Cs2Mg3GeAs4 [C222]
functional: r2SCAN + SOC
spin-orbit-induced spin splitting in the valence band: 0.00 meV
VB spin-splitting coefficient α: 0.05 eV Å
spin-splitting energy ΔE (CB): 0.00 meV
linear spin-splitting coefficient of the conduction band: 0.11 eV Å

Hf0.25V0.75N [Fm-3m], random solid solution
functional: r²SCAN
cell volume per atom: 10 A^3/atom

pyrophanite (manganese titanate) [R-3], temperature: 300
functional: Boltzmann equation in the hybrid HSE06
remark: without scattering by spins
mean phonon thermal conductivity at room temperature from Boltzmann transport with the HSE06 hybrid functional: 7.06 W/(m·K)
smallest principal value of the HSE06 BTE lattice thermal conductivity tensor at room temperature: 6.32 W/(m·K)
max-to-min anisotropy ratio of the phonon thermal conductivity at room temperature from HSE06 BTE calculations: 1.18

C6H4CdN4S2 [P2_1/m]
functional: r2SCAN+rVV10
C44: 5.1 GPa
C55: 6.6 GPa
C66: 5.1 GPa
C15: 2.1 GPa
C25: -3.4 GPa
C35: -1.0 GPa

CuMn2As2O8 [P-1]
functional: MACE-MPA-0 (machine-learned potential)
min. optical phonon freq. at Γ (imag. as negative): 92.72 cm-1

inverse spinel magnesium orthostannate [Imma], interstitial H
functional: r2SCAN with HSE06 band edges
remark: further charges may be stable
number of unpaired electrons in the +1 charge state: 0.00
number of unpaired electrons in the 0 charge state: 1

Cs2Te5 [Cmcm], hole-type charge carriers
functional: HSE06 + SOC
maximum S²σ/τ at room temperature: 8.1 ×10¹⁰ W/(m K² s)
maximum S²σ/τ at 600 K: 17 ×10¹⁰ W/(m K² s)
maximum S²σ/τ at 900 K: 24 ×10¹⁰ W/(m K² s)

V3InSb5 [P6/mmm]
functional: r2SCAN+rVV10
absorption cross section per unit volume of a small sphere in water from 400 to 700 nm: 12 μm²/μm³
absorption cross section per unit volume of a small sphere in water from 700 to 1350 nm: 4.8 μm²/μm³

LiCa2CuH6 [Fm-3m]
functional: r2SCAN + SOC
spin-orbit-induced spin splitting in the valence band: 0.00 meV
VB spin-splitting coefficient α: 0.00 eV Å
spin-splitting energy ΔE (CB): 0.00 meV
linear spin-splitting coefficient of the conduction band: 0.00 eV Å

RbAgCdTe2 [Pnma]
functional: HSE06+D3
calculated direct gap Eg^dir: 1.30 eV
calculated band gap including spin-orbit coupling: 1.16 eV
calculated density: 6.17 g/cm^3
ΔE vs. competing phases: 18 meV atom⁻¹

La2CuAgSi2 [P-6m2]
functional: r²SCAN
colour parameter L*: 71
colour parameter a*: 4
b* value: 4
CIELAB chroma: 6

ScHfAu6 [C2/m]
functional: r²SCAN
plasma frequency ωp: 4.87 eV
r.m.s. Fermi speed: 6.45 ×10⁵ m/s
ρ·λ: 14.2 ×10⁻¹⁶ Ω m²
ħω_p,min: 4.06 eV
plasma frequency along the direction where it is highest: 5.54 eV
resistivity × MFP along the best axis: 11.4 ×10⁻¹⁶ Ω m²

Hf2Fe2Al [Immm]
functional: r²SCAN
magnetic moment: 0.0 μB per atom

FeCo3B2 [Fmm2]
functional: r²SCAN
calculated density: 8.06 g/cm^3
ΔE vs. competing phases: 46 meV atom⁻¹
cohesion energy: 5.42 eV/atom
DOS at the Fermi level: 0.32 per eV per atom

Rh4CuIn3 [P4/mmm]
functional: r²SCAN
Im ε_inter at ħω = 0.5 eV: 38
Im ε_inter at ħω = 0.75 eV: 26
Im ε_inter at ħω = 1 eV: 24
Im ε_inter at ħω = 1.25 eV: 25
Im ε_inter at ħω = 1.5 eV: 22
Im ε_inter at ħω = 2 eV: 20

YAgSe2 [P2_12_12_1]
functional: r²SCAN
refractive index na (E ∥ a): 2.674
refractive index for light polarized along the b axis: 2.802
refractive index for polarisation parallel to the c-axis: 2.801

Ca4(CN2)N2 [Pnma], N vacancy, site 4c at 0.5 0.25 0.62
functional: r2SCAN with HSE06 band edges
remark: further charges may be stable
number of unpaired electrons in the +2 charge state: 1
number of unpaired electrons in the +1 charge state: 0.00

Y3Se2S [Immm]
functional: r²SCAN
modulus of rigidity (G): 41.2 GPa
elastic modulus: 107 GPa
lateral contraction ratio ν: 0.29
calculated density: 5.50 g/cm^3
B: 86.7 GPa
universal anisotropy index A^U: 2.5

Ba3AlAs3 [Cmce], (001) surface plane, terminated by Ba over 2 Ba
functional: r2SCAN+rVV10
direction-averaged surface stress (tensile positive): 0.7 N/m

Na2ZnSbH [P2_1/m]
functional: r²SCAN
energy separation between the two highest valence bands: 0.00 eV

CsKTe [F-43m]
functional: GGA-PBEsol
min. optical phonon freq. at Γ (imag. as negative): 77.91 cm-1
average electronic part of the relative permittivity: 3.622
directionally averaged long-wavelength refractive index: 1.903
optical birefringence (extraordinary minus ordinary): 0.000

RuAgP [P4/nmm]
functional: r²SCAN
EFG tensor eigenvalue Vzz for P: -2.07 ×10²¹ V/m²
asymmetry parameter η of the P EFG tensor: 0.00

Ag2Ga3Al4 [C2/m]
functional: r²SCAN
silver 4d density of states at the Fermi energy per eV per silver atom: 0.067
gallium 4s density of states at the Fermi energy per eV per gallium atom: 0.12
gallium 4p density of states at the Fermi energy per eV per gallium atom: 0.27
aluminum 3p density of states at the Fermi energy per eV per aluminum atom: 0.22

Ta4Mn5CoAl2 [Amm2]
functional: r2SCAN with spin-orbit coupling in second variation
orbital contribution μL to the moment of the most magnetic atom in r²SCAN: -0.014 μB

Nb2CoSi2 [C2/m]
functional: r²SCAN
niobium 4d density of states at the Fermi energy per eV per niobium atom: 0.45
cobalt 3d density of states at the Fermi energy per eV per cobalt atom: 0.44
silicon 3p density of states at the Fermi energy per eV per silicon atom: 0.055

Mg3Pt2AuGa3 [P-62m]
functional: r²SCAN
DOS at EF: 0.32 per eV per atom

LaTiN2 [P4/nmm]
functional: r2SCAN+rVV10
minimum ħω_p over polarizations: 3.45 eV
ratio of the second-largest to the largest principal plasma energy: 1
fraction of incident solar radiation absorbed by a flat surface: 55 %
luminous transmittance in daylight (10 nm film): 78 %
Q_LSP (−ε′/ε″) at 633 nm: 0.56
reflectance at 633 nm: 46 %

LuNiSi2 [Cmcm]
functional: r²SCAN
superconducting gap parameter Δ: 0.039 meV
London magnetic penetration depth: 47 nm
coherence length ξ: 2600 nm
phonon-enhanced Sommerfeld coefficient: 4.1 mJ/(K² mol of formula units)
N_↑(EF) + N_↓(EF): 0.32 per eV per atom
plasma frequency: 4.9 eV

Y2TaReB8 [Pmc2_1]
functional: HSE
calculated VBM–CBM gap: 0.2 eV

Sc3Pt4Ge4 [Immm]
functional: r²SCAN
plasma frequency ωp: 2.82 eV
r.m.s. Fermi speed: 3.94 ×10⁵ m/s
ρ·λ: 26.8 ×10⁻¹⁶ Ω m²
ħω_p,min: 2.08 eV
plasma frequency along the direction where it is highest: 3.48 eV
resistivity × MFP along the best axis: 20.0 ×10⁻¹⁶ Ω m²

AgIr(SO4)2 [C2/m]
functional: r²SCAN
calculated direct gap Eg^dir: 2.20 eV
calculated band gap including spin-orbit coupling: 2.17 eV

NiMnTeS [R3m], 300 K
functional: r2SCAN+rVV10
cubic-to-harmonic force ratio in percent at classical thermal displacements: 24
percentage of the inverse lifetime of heat-carrying phonons due to four-phonon collisions: 14
off-diagonal contribution to lattice thermal conductivity in percent: 2